hexagonal tungsten silicide, sodium on the tungsten site, 1 out of 9; HSE06; calculated E_LUMO − E_HOMO: 0.000 eV
triclinic C18H26N4O10S2 (P-1); HSE06; calculated lowest direct bandgap: 4.05 eV; calculated fundamental gap including spin–orbit effects: 3.98 eV
In0.5625Al0.1875Ga0.25As0.75Sb0.25/AlxGa1−xSb (x = 0.1875) heterojunction on a (001) GaSb substrate; HSE06 with spin–orbit coupling; electron barrier from the first layer into the second layer: 0.675 eV; hole barrier from the first layer into the second layer: -0.332 eV; calculated bandgap of the first layer: 0.457 eV; calculated bandgap of the second layer: 0.800 eV
orthorhombic NbVMn2 (Pmma); r2SCAN; abs. cross section per particle volume (small sphere in water, 400–700 nm): 11 μm²/μm³; abs. cross section per particle volume (small sphere in water, 700–1350 nm): 6.1 μm²/μm³
rhombohedral NaLi2MoF6 (R-3), uniaxial [0001] strain of +3%, laterally clamped; MACE-MPA-0 (machine-learned potential) (remark: without LO-TO splitting); ω_max(Γ): 487 cm^-1
orthorhombic W3VSi8 (Cmmm); MACE-MPA-0 (machine-learned potential); bulk modulus: 271 GPa
monoclinic Rb5SbO5 (C2); r2SCAN; r2SCAN band gap without spin-orbit coupling: 1.79 eV
monoclinic Na3AgSn2O6 (C2/m); r2SCAN; nearest-neighbour bond length d(Sn–O): 2.10 Å; nearest-neighbour bond length d(Na–O): 2.25 Å; nearest-neighbour bond length d(Ag–O): 2.45 Å
epsilon-triiron carbide, (0001)-plane biaxial strain: -0.75%; PET-OMat-S (machine-learned potential); elastic strain energy: 1.039 meV/atom; mean biaxial stress (tension positive): -2.212 GPa
cubic TiFeRhGe (F-43m); r2SCAN; density of states at the Fermi level: 0.30 per eV per atom
tetragonal La2Pd5Cu2 (P4/mmm); r2SCAN; abs. cross section per particle volume (small sphere in water, 400–700 nm): 14 μm²/μm³; abs. cross section per particle volume (small sphere in water, 700–1350 nm): 6.0 μm²/μm³
rhombohedral Mg3Y4Bi (11-20) (R-3m), film thickness 13.3 Å; HSE06; density of states N(E) averaged over approximately EF ± 0.2 eV: 0.715 states/eV per atom
cubic ordered In0.75Al0.25Bi (P-43m); PBEsol; bulk modulus: 37 GPa
TiSn2V3(PO4)6 (P1); r2SCAN+U; net spin moment with SOC: 5.00 μB per formula unit
amorphous Al3O3N, interstitial F, mean over sites; HSE06 (remark: this method failed its lab check in oxides; a learned potential made the glass; the carrier often lies away from the defect); acceptor ionization energy (0/-1): 1.40 eV; (0/-1) charge transition level below the CBM: 3.17 eV
triclinic MgIn6WO12 (P-1); r2SCAN+U; average Bader charge of Mg: 1.75 e; average Bader charge of In: 1.95 e; average Bader charge of W: 2.50 e; average Bader charge of O: -1.33 e
La2InAl5 (Amm2); r2SCAN; elastic stiffness C44: 17.7 GPa; elastic stiffness C55: 63.6 GPa; elastic stiffness C66: 58.8 GPa
trigonal CaMg2Bi2 (P-3m1), (0001)-plane biaxial strain: +1.5%; PET-OMAD-S (machine-learned potential); elastic strain energy: 3.223 meV/atom; mean biaxial stress (tension positive): 1.155 GPa
tetragonal MnAlOsO6 (P-421m); r2SCAN; volumetric mass density: 7.02 g/cm3; formation energy with respect to competing phases: 13 meV/atom; E_coh per atom: 5.56 eV/atom
Pu2HCl8 (P-1); r2SCAN+rVV10; volume: 25.0 Å³/atom
orthorhombic Sr3Ga11 (Immm); r2SCAN; ⟨V_Bader⟩(Sr): 18.7 Å^3; ⟨V_Bader⟩(Ga): 21.9 Å^3
RbMnP (P4/nmm); r2SCAN+rVV10; electron density-of-states effective mass: 3.6 m_e; effective DOS Nc (T = 300 K): 1.7e+20 cm^-3; ΔE to next CB (same spin): 0.00 eV; valence-band hole effective mass: 0.85 m_e; m*_DOS,h: 3.0 m_e; VB effective density of states at room temperature: 1.3e+20 cm^-3
gallium mononitride, vacancy-mediated indium diffusion on the gallium sublattice, wurtzite, -3 charge state; RPA+ on r2SCAN's orbitals (remark: this method missed its lab check); hopping barrier within the (0 0 1) plane: 2.14 eV
tetragonal MnPt5Ga4 (P4/mmm); HSEsol; calculated E_gap: 0.00 eV